First-principles data

1. YbCdSn (P-62m): r²SCAN shear modulus 30.9 GPa, Young's modulus 77.5 GPa, Poisson's ratio 0.26, mass per unit volume 8.70 g/cm3, bulk modulus (K) 52.8 GPa, universal elastic anisotropy (AU) 0.12